{"compound": "ZnTeO3", "space_group": "Pnma", "method": "r2SCAN+rVV10", "unit cell volume [Å³]": 240.2, "number of formula units Z": 4}
{"compound": "monoclinic Bi₂AsS₂", "space_group": "C2/m", "method": "r2SCAN+D4", "unit cell volume (Z = 4) [Å³]": 518.0}
{"compound": "LiIrGa2", "space_group": "Fm-3m", "method": "DFT-r2SCAN", "unit cell volume [Å³]": 219.0, "number of formula units Z": 4, "volume per atom [Å³]": 13.69}
{"compound": "Sn4Te3S", "space_group": "Pmn21", "method": "r2SCAN+rVV10", "unit cell volume [Å³]": 492.3, "number of formula units Z": 2}
{"compound": "MgAl2H8", "space_group": "C2/m", "method": "r2SCAN+rVV10", "unit cell volume [Å³]": 207.7, "number of atoms in the cell": 22}
{"compound": "monoclinic Sr₂SbVO₆", "space_group": "Pm", "method": "SevenNet-l3i5 (machine-learned potential)", "unit cell volume [Å³]": 162.4, "number of formula units Z": 1, "volume per atom [Å³]": 16.24}
{"compound": "hexagonal zinc indium sulfide", "space_group": "P6₃mc", "method": "PBE+D3(BJ)", "unit cell volume [Å³]": 318.0, "number of formula units Z": 2}
{"compound": "melilite-type Y₂Be₂GeO₇", "method": "DFT-r2SCAN", "unit cell volume [Å³]": 261.6, "number of atoms in the cell": 24}
{"compound": "trigonal Zn₂Al₇", "space_group": "P3̄1m", "method": "DFT-PBEsol", "unit cell volume [Å³]": 142.5, "number of atoms in the cell": 9}
{"compound": "rhombohedral potassium lutetium sulfide", "space_group": "R3̄m", "method": "DFT-r2SCAN", "unit cell volume (hexagonal axes) [Å³]": 296.3, "number of formula units Z": 3}
{"compound": "orthorhombic NaPS₃", "space_group": "Immm", "method": "DFT (LDA)", "unit cell volume [Å³]": 438.7, "number of atoms in the cell": 20}
{"compound": "tetragonal Al₂Cu", "space_group": "I4₁/amd", "method": "DFT-r2SCAN", "unit cell volume (Z = 4) [Å³]": 177.3}
{"compound": "AlTi₃N₂ MAX phase", "method": "DFT-r2SCAN", "unit cell volume (12 atoms) [Å³]": 142.2, "volume per atom [Å³]": 11.85}
{"compound": "rhombohedral CdBe₃SSe₃", "space_group": "R3m", "method": "PET-OMAD-S (machine-learned potential)", "unit cell volume (hexagonal axes) [Å³]": 449.7, "number of formula units Z": 3, "volume per atom [Å³]": 18.74}
{"compound": "Pb4CdTe5", "space_group": "R-3m", "method": "PET-OMAD-S (machine-learned potential)", "unit cell volume (hexagonal axes, 30 atoms) [Å³]": 961.1}
{"compound": "tetragonal MgHf₂In₃", "space_group": "P4/mmm", "method": "MACE-MPA-0 (machine-learned potential)", "unit cell volume (Z = 1) [Å³]": 131.7}